{"formula": "B₂Ru₂Y (111)", "sg": "Fddd", "xc": "r2SCAN", "remark": "on (111), with the saddle 0.78 eV below the gas", "r2SCAN H₂O(g) dissociative chemisorption barrier [eV]": 0.00}